## NaSnSb in #160
mBEEF results
unit cell volume (hexagonal axes, 9 atoms): 284.5 Å³
volume per atom: 31.61 Å³

## SrPd3Pt2 in #65
MACE-MPA-0 (machine-learned potential) results
volume of the conventional unit cell (12 atoms): 229.8 Å³

## AlB3P4 in #215
PBEsol results
unit cell volume (Z = 1): 109.3 Å³

## Mo5Ru3Ni2 in #8
r2SCAN+rVV10 results
unit cell volume (Z = 2): 277.6 Å³

## Ga2V2O7 in #12
PET-OMat-S (machine-learned potential) results
cell volume V (Z = 2): 268.1 Å³

## IrPd5 in #12
PET-OMat-S (machine-learned potential) results
unit-cell volume: 181.1 Å³
number of atoms in the cell: 12
volume per atom: 15.09 Å³

## Mn6Co4Al5 in #139
r²SCAN results
unit-cell volume (30 atoms): 373.5 Å³

## TaNb2C3 in #164
MACE-MPA-0 (machine-learned potential) results
cell volume V (Z = 1): 68.13 Å³

## Nb6TeS in Pm-3
vdW-DF3-opt2 results
cell volume V (8 atoms): 137.7 Å³

## YPtSn in #216
PBEsol results
unit cell volume: 283.1 Å³
number of atoms in the cell: 12

## TiVSi4 in #22
r²SCAN results
volume of the conventional unit cell (Z = 4): 317.1 Å³

## LaRuC2 in Amm2
PBEsol results
volume of the unit cell (8 atoms): 118.3 Å³
volume per atom: 14.79 Å³

## ErFe2Ge2C in #123
r²SCAN results
cell volume (6 atoms): 84.36 Å³

## Ag7Cu2 in C2/m
EAM (force field) results
volume of the conventional unit cell (Z = 2): 287.1 Å³
volume per atom: 15.95 Å³

## rock-salt caesium bromide
MACE-MPA-0 (machine-learned potential) results
unit-cell volume: 395.1 Å³
number of atoms in the cell: 8

## Ni8GeAs2 in #12
r²SCAN results
volume of the conventional unit cell: 255.0 Å³
number of formula units Z: 2

## mercury(II) telluride (HgTe) in #194
MACE-MPA-0 (machine-learned potential) results
cell volume (Z = 2): 119.2 Å³

## Pb5SSe4 in #2
r²SCAN results
unit cell volume: 288.9 Å³
number of atoms in the cell: 10

## chalcopyrite lithium indium ditelluride
PET-OMat-S (machine-learned potential) results
unit-cell volume: 546.3 Å³
number of formula units Z: 4
volume per atom: 34.14 Å³

## zinc telluride (ZnTe) in #160
PBEsol results
volume of the unit cell (hexagonal axes, Z = 18): 1004 Å³
volume per atom: 27.90 Å³

## TaIr2 in #63
r²SCAN results
unit cell volume: 184.1 Å³
number of formula units Z: 4

## CsNb3Bi2Sb3 in P63/mmc
r2SCAN+rVV10 results
volume of the conventional unit cell (18 atoms): 539.1 Å³

## Gd6FeBi2 in #189
r2SCAN+rVV10 results
conventional cell volume: 257.1 Å³
number of atoms in the cell: 9

## ScTaS4 in #10
r2SCAN+D3(BJ)+SOC results
unit cell volume (Z = 1): 126.3 Å³
volume per atom: 21.05 Å³

## CsPbBSe3 in #198
r2SCAN+rVV10 results
volume of the unit cell (Z = 4): 750.0 Å³
volume per atom: 31.25 Å³

## barium disilicate (BaSi2O5) in #64
HSE06 results
volume of the unit cell (Z = 8): 715.5 Å³

## HfZr3O8 in #115
revPBE results
unit cell volume: 141.1 Å³
number of formula units Z: 1

## baddeleyite-type NbNO
HSE06 results
unit cell volume (12 atoms): 126.7 Å³

## Sc5Co4Pd in #123
PBEsol results
unit cell volume (Z = 1): 150.7 Å³

## Ti6AuSb2 in #189
r²SCAN results
cell volume V: 165.3 Å³
number of atoms in the cell: 9

## Rb6AuCuO2 in #187
MACE-MPA-0 (machine-learned potential) results
volume of the unit cell (10 atoms): 362.3 Å³
volume per atom: 36.23 Å³

## SiSn in #225
PBE results
cell volume (8 atoms): 180.4 Å³